Simulation summary

FrK₂Ga₉ (I4̄m2) by DFT (r2SCAN) => CBM effective mass 0.44 m₀
AgScF₅ (Immm) by DFT (r2SCAN) => mean local plus induced spin moment per Ag atom 1 Bohr magnetons
La2CS (R-3m) by DFT (r2SCAN) => λ at the reflectance dip 510 nm, R_min at the reflectivity dip 22 %
Sc₂MgIn₅ (Pbam) by DFT (r2SCAN) => unscreened plasma frequency 4.62 eV, Fermi-surface rms average of vF 7.06 ×10⁵ m/s, ρ0λ product 17.5 ×10⁻¹⁶ Ω m², minimum plasma frequency 4.30 eV, ωp,max 4.82 eV, ρλ along the most favorable axis 15.4 ×10⁻¹⁶ Ω m²
TaRuP (Pnma) by DFT (r2SCAN) => total magnetic moment per atom 0.0 Bohr magnetons per atom
TeO₂ (Fdd2) by DD-r2SCANH => computed energy gap 5.3 eV [measured: TeO2 (amorphous): optical gap = 3.79 eV (UV optical absorption)]
RhRuNbO6 (P-31c) by DFT (r2SCAN) => Rh 4d PDOS at EF (states/eV/Rh atom) 0.31, Ru 4d PDOS at EF (states/eV/Ru atom) 1.48, Nb 4d PDOS at EF (states/eV/Nb atom) 0.16, O 2p PDOS at EF (states/eV/O atom) 0.11
Hf3O3N2 (Cm), O vacancy, site 2a at 0.91 0 0.82 by hybrid DFT (HSE06) => (-1/-2) double acceptor level above the valence band 4.38 eV, (-1/-2) double acceptor level below the conduction band 0.16 eV